ZrPd2Si2 in Cmc2_1, no. 36 was studied in r2SCAN meta-GGA, where its energy above the convex hull equals 23 meV atom⁻¹, its cohesive energy (E_coh) equals 5.45 eV atom⁻¹, its electronic DOS g(EF) equals 0.36 per eV per atom, its unenhanced Sommerfeld coefficient γ equals 4.25 mJ/(mol K²) and its mass per unit volume equals 7.56 g/cm3.
DyCoIn5 in P4/mmm, no. 123 was studied in r2SCAN meta-GGA, where its S_vib(50 K) equals 42.0 J/(mol K), its S_vib(100 K) equals 118.3 J/(mol K), its S_vib(200 K) equals 224.0 J/(mol K), its S_vib(298 K) equals 290.5 J/(mol K), its S_vib(600 K) equals 410.2 J/(mol K) and its S_vib(1000 K) equals 499.1 J/(mol K).
Within PBEsol+DMFT, Co2Ru2NiAg in Amm2 is found to have a Sommerfeld coefficient γ of 49.260 mJ/(mol K²).
Mg2Zr2Rh3 in R-3m was studied in r2SCAN meta-GGA, where its energy above the convex hull equals 41 meV atom⁻¹, its cohesive energy (E_coh) equals 5.14 eV atom⁻¹, its electronic DOS g(EF) equals 0.51 per eV per atom, its unenhanced Sommerfeld coefficient γ equals 8.40 mJ/(mol K²) and its mass per unit volume equals 6.99 g/cm3.
amorphous Si22Ge20Te58 was studied in r²SCAN+rVV10 (remark: a learned potential made the glass), where its vibrational entropy at 300 K equals 5.03 k_B per atom and its zero-point vibrational energy (ZPVE) equals 28.2 meV atom⁻¹.
Within r²SCAN+rVV10, Na4Bi3MnSe8 in R-3m, no. 166 is found to have an energy above the convex hull of 34 meV atom⁻¹, a cohesive energy (E_coh) of 3.19 eV atom⁻¹, an electronic DOS g(EF) of 0.23 per eV per atom, an unenhanced Sommerfeld coefficient γ of 8.8 mJ/(mol K²), a mass per unit volume of 5.78 g/cm3 and a formation enthalpy with spin-orbit coupling of -0.805 eV atom⁻¹.
BaSrMnS3 in Pnma, no. 62 was studied in r²SCAN+rVV10, where its Cv (T = 50 K) equals 45.0 J/(mol K), its Cv (T = 100 K) equals 94.2 J/(mol K), its Cv (T = 200 K) equals 130.2 J/(mol K), its Cv (T = 298 K) equals 140.4 J/(mol K), its Cv (T = 600 K) equals 147.0 J/(mol K) and its Cv (T = 1000 K) equals 148.8 J/(mol K).
CaAuGe in Imm2, no. 44 was studied in r2SCAN meta-GGA, where its energy above the convex hull equals 0.0 meV atom⁻¹, its cohesive energy (E_coh) equals 3.91 eV atom⁻¹, its electronic DOS g(EF) equals 0.27 per eV per atom, its unenhanced Sommerfeld coefficient γ equals 1.89 mJ/(mol K²), its mass per unit volume equals 8.18 g/cm3 and its formation enthalpy with spin-orbit coupling equals -0.799 eV atom⁻¹.
Within r2SCAN meta-GGA, Ba2Ir2Ga2B in C2/m, no. 12 is found to have an energy above the convex hull of 0.0 meV atom⁻¹, a cohesive energy (E_coh) of 4.92 eV atom⁻¹, an electronic DOS g(EF) of 0.53 per eV per atom, an unenhanced Sommerfeld coefficient γ of 8.75 mJ/(mol K²), a mass per unit volume of 8.03 g/cm3 and a formation enthalpy with spin-orbit coupling of -0.599 eV atom⁻¹.
Within PBEsol+DMFT, α-titanium sesquioxide (Ti2O3) (+3% uniaxial deformation along [1-100]) is found to have a Sommerfeld coefficient γ of 5.125 mJ/(mol K²).
Within PBEsol+DMFT, ordered Hf0.5Ti0.5V2Mn3 in I4/mmm, no. 139 is found to have a Sommerfeld coefficient γ of 22.110 mJ/(mol K²).
RhPd4Cu5 in P4/mmm, no. 123 was studied in r2SCAN meta-GGA, where its energy above the convex hull equals 44 meV atom⁻¹, its cohesive energy (E_coh) equals 4.20 eV atom⁻¹, its electronic DOS g(EF) equals 0.58 per eV per atom, its unenhanced Sommerfeld coefficient γ equals 13.7 mJ/(mol K²) and its mass per unit volume equals 10.68 g/cm3.
Within r²SCAN, harmonic, at constant volume, Sc5Pt26Te10 in I4, no. 79 is found to have a molar heat capacity at constant volume at 298 K (harmonic, r²SCAN) of 984 J/(mol K).
a SrRhSn(100) slab in P4/nmm, no. 129 (9.0 Å thick) was studied in PBEsol+DMFT, where its Sommerfeld coefficient γ equals 4.020 mJ/(mol K²).
Within r²SCAN+U+rVV10, RbNa2MnI6 in P1, no. 1 is found to have an energy above the convex hull of 112 meV atom⁻¹, an electronic DOS g(EF) of 0.05 per eV per atom, an unenhanced Sommerfeld coefficient γ of 1.2 mJ/(mol K²), a mass per unit volume of 4.04 g/cm3 and a formation enthalpy with spin-orbit coupling of -1.075 eV atom⁻¹.
Within PBEsol+DMFT, Ni5TiS2 in I4/mmm, no. 139 is found to have a Sommerfeld coefficient γ of 14.264 mJ/(mol K²).
Ca2In9Ga in P4/mmm was studied in r2SCAN meta-GGA, where its cohesive energy (E_coh) equals 2.63 eV atom⁻¹, its electronic DOS g(EF) equals 0.43 per eV per atom, its unenhanced Sommerfeld coefficient γ equals 12.1 mJ/(mol K²) and its mass per unit volume equals 6.46 g/cm3.
Within r2SCAN meta-GGA, Sr8MgCu2 in C2/m, no. 12 is found to have an energy above the convex hull of 107 meV atom⁻¹, a cohesive energy (E_coh) of 2.11 eV atom⁻¹, an electronic DOS g(EF) of 0.88 per eV per atom, an unenhanced Sommerfeld coefficient γ of 23.0 mJ/(mol K²) and a mass per unit volume of 3.11 g/cm3.
La8C3NCl4 in R-3m, no. 166 was studied in r2SCAN meta-GGA, where its energy above the convex hull equals 1 meV atom⁻¹, its cohesive energy (E_coh) equals 5.44 eV atom⁻¹, its electronic DOS g(EF) equals 0.39 per eV per atom, its unenhanced Sommerfeld coefficient γ equals 14.9 mJ/(mol K²) and its mass per unit volume equals 5.82 g/cm3.
MgCuSi in Imm2 was studied in r2SCAN meta-GGA, where its energy above the convex hull equals 61 meV atom⁻¹, its cohesive energy (E_coh) equals 3.56 eV atom⁻¹, its electronic DOS g(EF) equals 0.21 per eV per atom, its unenhanced Sommerfeld coefficient γ equals 1.47 mJ/(mol K²) and its mass per unit volume equals 4.26 g/cm3.
Within r2SCAN meta-GGA, amorphous Zr62Ti38 (remark: a learned potential made the glass; some cells are partly ordered) is found to have an electronic DOS g(EF) of 1.2 per eV per atom and a Sommerfeld constant from the bare density of states of 3.5 ×10⁻⁴ k_B/K per atom.
solid Au3In was studied in r2SCAN meta-GGA, where its volume change relative to the constituent elements equals -6.77 %, its heat of formation (ΔH_form) equals -54.4 kJ/mol and its ΔE vs. competing phases equals 0.60 kJ/mol.
La4SiBiTe2 in P2/m, no. 10 was studied in r²SCAN+rVV10, where its energy above the convex hull equals 19 meV atom⁻¹, its cohesive energy (E_coh) equals 5.15 eV atom⁻¹, its electronic DOS g(EF) equals 0.31 per eV per atom, its unenhanced Sommerfeld coefficient γ equals 5.76 mJ/(mol K²), its mass per unit volume equals 6.44 g/cm3 and its formation enthalpy with spin-orbit coupling equals -1.485 eV atom⁻¹.
CaCu4P3 in P4/mmm was studied in r2SCAN meta-GGA, where its energy above the convex hull equals 0.0 meV atom⁻¹, its cohesive energy (E_coh) equals 3.95 eV atom⁻¹, its electronic DOS g(EF) equals 0.27 per eV per atom, its unenhanced Sommerfeld coefficient γ equals 5.12 mJ/(mol K²) and its mass per unit volume equals 5.48 g/cm3.